Calculated properties

At the r2SCAN meta-GGA level, orthorhombic Rh2Ce3Ge2 (space group Pbcm, #57) shows a states at the Fermi level of 1.06 per eV per atom.

At the r2SCAN meta-GGA level, ScPd2Cu2 (space group C2/m) shows a states at the Fermi level of 0.47 per eV per atom.